First-principles data

Zr2SeI2 [P-3m1] by the learned potential PET-MAD, at its own relaxed structure and not DFT's => mean atomic volume of the MLFF-optimized structure 28.52 A^3/atom, MLIP formation energy (MLIP-relaxed structures) -1.148 eV atom⁻¹, machine-learned force field energy above the hull of competing phases at MLFF-optimised geometries 104 meV atom⁻¹
TiNbAs<sub>2</sub> [P6<sub>3</sub>/mmc] by the learned potential PET-MAD, at its own relaxed structure and not DFT's => mean atomic volume of the MLFF-optimized structure 17.23 A^3/atom, MLIP formation energy (MLIP-relaxed structures) -0.917 eV atom⁻¹, machine-learned force field energy above the hull of competing phases at MLFF-optimised geometries 20 meV atom⁻¹